Calculated properties

1. potassium tetrafluorogallate (I-4m2, no. 119): PET-MAD-S 1.6 (machine-learned potential) unit cell volume (12 atoms) 188.4 Å³
2. Re3Co (Pmmn): r²SCAN unit-cell volume (8 atoms) 108.5 Å³, volume per atom 13.56 Å³
3. Ac2MnSbS6 (P21/c, no. 14): r²SCAN cell volume V (Z = 2) 481.6 Å³
4. Mg4Zn4Se3S5 (P1, no. 1): r²SCAN unit cell volume 357.4 Å³, number of formula units Z 1
5. AlIn2Se2P2 (C2/m, no. 12): LDA cell volume (Z = 2) 294.2 Å³, volume per atom 21.01 Å³
6. VPt8 (I4/mmm, no. 139): PBEsol conventional cell volume 264.6 Å³, number of atoms in the cell 18
7. FePdSbO6 (P-31c): r²SCAN+U cell volume V 195.8 Å³, number of atoms in the cell 18, volume per atom 10.88 Å³
8. Ba2Ca(BO3)2 (C2/m): r²SCAN+rVV10 unit cell volume (22 atoms) 298.8 Å³
9. Ga2NP (Amm2, no. 38): r²SCAN+rVV10 volume of the conventional unit cell 432.1 Å³, number of atoms in the cell 24
10. ScNbPS2 (R3m, no. 160): PBE+D3(BJ) unit-cell volume (hexagonal axes, 15 atoms) 278.6 Å³
11. Ag3VS3Se (R3m, no. 160): r²SCAN volume of the unit cell (hexagonal axes) 655.3 Å³, number of atoms in the cell 24
12. LiMo3O4(PO4)3 (P-1): r²SCAN+U conventional cell volume 590.6 Å³, number of atoms in the cell 46, volume per atom 12.84 Å³